Calculated properties

La3Rh2B2N3 (I4/mmm) by r2SCAN meta-GGA => unit cell volume 299.6 Å³, number of formula units Z 2